Simulation summary

Task: estimate the HSE result for CsLu2Br7 in Cmmm, orthorhombic.
Answer: unit cell volume 707.1 Å³, number of formula units Z 2 and volume per atom 35.36 Å³

Task: estimate the PET-OMat-S (machine-learned potential) result for RhCo in P-6m2.
Answer: unit cell volume 25.43 Å³ and number of formula units Z 1

Q: What does r²SCAN give for Sr2PtAg in Amm2, orthorhombic?
A: The unit cell volume (8 atoms) is 228.1 Å³ and the volume per atom is 28.51 Å³.

Q: What does r²SCAN give for MnReIr8 in P4/m, tetragonal?
A: The unit cell volume (Z = 1) is 141.8 Å³.

Q: What does MACE-MPA-0 (machine-learned potential) give for Pb2AsI in R3m, rhombohedral?
A: The unit cell volume (hexagonal axes) is 416.6 Å³ and the number of formula units Z is 3.

Q: What does GGA-PBEsol give for AgGa6Sn in Amm2, orthorhombic?
A: The unit cell volume (Z = 6) is 900.0 Å³.

Task: estimate the r²SCAN+rVV10 result for MoSn2S4Se2 in C2/m, monoclinic.
Answer: unit cell volume 413.1 Å³ and number of formula units Z 2

Task: estimate the MACE-MPA-0+D3(BJ) (machine-learned potential) result for Cd4AsSe2I in Aem2, orthorhombic.
Answer: cell volume (32 atoms) 995.3 Å³

Q: What does MACE-MPA-0 (machine-learned potential) give for Ag3Al in Fm-3m, cubic?
A: The volume of the unit cell (Z = 4) is 273.8 Å³.

Task: estimate the PET-OMat-S (machine-learned potential) result for fcc La in Fm-3m.
Answer: cell volume 146.6 Å³ and number of atoms in the cell 4

Task: estimate the r²SCAN result for PtZn5 in P2/m, monoclinic.
Answer: volume of the conventional unit cell (Z = 1) 83.75 Å³ and volume per atom 13.96 Å³

Task: estimate the r²SCAN+rVV10 result for Cs3CdTl5 in Cmcm, orthorhombic.
Answer: volume of the conventional unit cell 1454 Å³ and number of formula units Z 4